Compound & Symmetry & Theory & Remark & Result \\
\hline
VS$_2$ & P6$_3$mc & HSE06+D3(BJ) & doubtful & conventional cell volume (Z = 2) 100.7 Å³ \\
CdMn$_3$S$_4$ & Cmmm & DFT-r2SCAN & - & conventional cell volume (Z = 2) 290.2 Å³; volume per atom 18.14 Å³ \\
Ga$_2$SiGeO$_6$ & P31m & DFT-PBEsol & - & conventional cell volume 120.7 Å³; number of formula units Z 1 \\
TiGe & F$\bar{4}$3m & DFT-PBE & - & conventional cell volume (Z = 4) 199.5 Å³; volume per atom 24.93 Å³ \\
Ba$_2$WTeO$_8$ & I$\bar{4}$ & LAK & - & conventional cell volume (24 atoms) 413.8 Å³; volume per atom 17.24 Å³ \\
RuCu$_8$ & C2/m & MACE-MPA-0 (machine-learned potential) & - & conventional cell volume (Z = 2) 221.6 Å³ \\
LaCuOTe & P4/nmm & DFT-HSE06 & - & conventional cell volume (Z = 2) 164.6 Å³ \\
Pb2O3 & Pnma & DFT-r2SCAN & - & conventional cell volume (20 atoms) 299.9 Å³ \\
KPtF6 & R-3 & DFT-PBEsol & - & conventional cell volume (hexagonal axes) 357.8 Å³; number of atoms in the cell 24 \\
MgZn$_5$O$_6$ & P3m1 & DFT-PBE & - & conventional cell volume 148.4 Å³; number of formula units Z 1; volume per atom 12.37 Å³ \\
CsTaSe3 & Cmc21 & r2SCAN+rVV10 & - & conventional cell volume 604.0 Å³; number of formula units Z 4 \\
Cs$_3$InCl$_6$ & Fm$\bar{3}$m & DFT-r2SCAN & - & conventional cell volume (40 atoms) 1515 Å³ \\
MoCoRh$_5$Ga & Pmmm & SevenNet-l3i5 (machine-learned potential) & - & conventional cell volume 111.6 Å³; number of formula units Z 1; volume per atom 13.95 Å³ \\
Mg$_2$Li & C2/c & r2SCAN+SOC & - & conventional cell volume (12 atoms) 257.2 Å³ \\
rutile ZnF2 & P42/mnm & vdW-DF-cx & - & conventional cell volume (Z = 2) 70.44 Å³; volume per atom 11.74 Å³ \\
Ti$_6$CN$_2$O$_3$ & C2/m & r2SCAN+D3(BJ)-ATM & - & conventional cell volume 232.9 Å³; number of formula units Z 2 \\